First-principles data

When C2H8Cl3CuN (P-1) is calculated with HSE06, the calculated band gap Eg is 2.8 eV. When Al2Cl8Ge (C2/m) is calculated with HSE06, the calculated band gap Eg is 4.7 eV. We ran HSE12s on CHf2Tl MAX phase (+1.5% uniaxial strain along [0001]) and found that its near-Fermi-level density of states (DOS, window half-width ≈ 0.2 eV) is 0.179 states/eV per atom. We ran r²SCAN on HfAgIn (Pmmn) and found that its density of states at the Fermi level with spin-orbit coupling is 0.60 per eV per atom. We ran r²SCAN on AsP2SY4 (P2/m) and found that its L* is 61, its color coordinate a* is -1, its b* value is -4 and its chroma (C*ab) is 5. When Ni6OF11 (Cm) is calculated with r2SCAN+U, the elastic shear modulus is 43.3 GPa, the modulus of elasticity is 116 GPa, the Poisson's ratio is 0.34, the volumetric mass density is 4.81 g/cc, the bulk modulus is 122 GPa and the universal anisotropy is 2.9. When Sr4SbAsO (I4mm) is calculated with r2SCAN+rVV10, the conduction-band effective mass parallel to the ab plane is 0.21 m_e and the conduction-band effective mass along c is 0.94 m_e. We ran r²SCAN on NbNi4P4Ti4 (I4/m) and found that its real dielectric function ε1(633 nm) is 3.3 and its optical dielectric constant (imaginary part, 633 nm) is 18. When AlFe3 (phase not stated) is measured, the saturation magnetisation is 1.4 T (13 wt% Al). When AlFe3 (Immm) is calculated with r²SCAN, the magnetization is 1.78 T and the Fermi-level spin polarization is -24 %. We ran PBEsol+DMFT on the (11-20) surface of MgLa2MnO6 (R-3) (5.5 Å film) and found that its maximum dynamically screened moment of a d shell in the paramagnetic state is 2.877 μB and its maximum short-time (τ = 0) d-shell moment is 3.088 μB. We ran r2SCAN with HSE06 band edges on C(As) in As4Fe (C2221) (site 8c at 0.22 0.48 0.7, in the growth that favours it most) and found that its E_form (EF at midgap) is 2.96 eV. When AlLaTe3 (C2/m) is calculated with r2SCAN+rVV10, the C46 is 1.1 GPa. We ran r²SCAN on NbO12P3Sn (R3c) and found that its calculated minimum vertical gap between the valence and conduction bands is 3.64 eV and its calculated E_gap with SO coupling is 3.59 eV. We ran r²SCAN on Cu3Ni2Zn3 (Pmmm) and found that its optical reflectivity R at 450 nm is 59 %, its optical reflectivity R at 550 nm is 62 %, its optical reflectivity R at 633 nm is 60 % and its optical reflectivity R at 650 nm is 59 %. When H2Mn3O16P4Pb2 (P21/c) is calculated with r2SCAN+U, the formation energy relative to the convex hull is 0.0 meV/atom, the volumetric mass density is 4.77 g/cc and the SOC-corrected formation energy is -2.188 eV per atom. When AlPt2SrTi (I-4m2) is calculated with HSE06, the lowest Γ-point phonon frequency excluding acoustic modes (imaginary reported as negative) is 103.6 cm^-1. We ran r2SCAN+rVV10 with HSE06 band edges on F(S) in CsCuS4 (P212121) (site 4a at 0.18 0.9 0.1) and found that its zero-phonon line for electron capture in charge state 0 is 1.48 eV, its E_rel (e⁻ capture at q = 0) is 0.28 eV, its mean phonon energy of the q → q − 1 electron-capture transition with q = 0 is 27 meV, its classical electron capture barrier for charge state 0 is 1.27 eV, its emission peak energy for radiative electron capture in charge state 0 is 1.20 eV and its full width at half maximum of the emission band at room temperature for electron capture at charge 0 is 0.30 eV. When Al2Co2FeIr2Ti (P-4m2) is calculated with r²SCAN, the Ti 3d contribution to N(EF) in states per eV per Ti atom is 0.30, the Fe 3d contribution to N(EF) in states per eV per Fe atom is 0.058, the Co 3d contribution to N(EF) in states per eV per Co atom is 0.12, the Ir 5d contribution to N(EF) in states per eV per Ir atom is 0.16 and the Al 3p contribution to N(EF) in states per eV per Al atom is 0.18. When Ge38Se40Te22 glass is calculated with r2SCAN+rVV10 (remark: a learned potential made the glass), the phonon heat capacity Cv(500 K) in the harmonic approximation is 0.281 J g⁻¹ K⁻¹ and the phonon heat capacity Cv(600 K) in the harmonic approximation is 0.282 J g⁻¹ K⁻¹. We ran r²SCAN on AgAlS2 (P3m1) and found that its hydrogenic acceptor binding energy is 38.4 meV, its acceptor Bohr radius is 8.6 Å, its shallow-donor binding energy in the hydrogenic effective-mass approximation is 7.2 meV, its donor Bohr radius is 42.9 Å and its static dielectric constant for point-charge screening is 23.2. We ran r2SCAN+SOC on MoRhP (Pnma) and found that its near-Fermi-level density of states (DOS, window half-width ≈ 0.4 eV) is 0.426 states/eV per atom. We ran r²SCAN on GeLaRh2Sb (P4/nmm) (remark: metallic, and in good metals electrons carry most of the heat) and found that its Pugh's ductility index (B/G) is 2.93, its longitudinal wave velocity is 4.65 km s⁻¹, its vt is 2.25 km s⁻¹, its average sound speed v_avg is 2.53 km s⁻¹, its Debye temp. is 277 K and its κL,min is 0.69 W/(m·K). When a hole trapped by its own lattice distortion in N3Sr2Ta (Cmc21) is calculated with r²SCAN, the trapping energy is 0.15 eV, the trap level above the valence band edge is 0.56 eV and the lattice deformation energy is 0.41 eV. When CaCu2SSe3Sn (Cm) is calculated with r²SCAN (remark: doubtful), the hole conductivity effective mass (directional harmonic mean) is 0.756 m_e.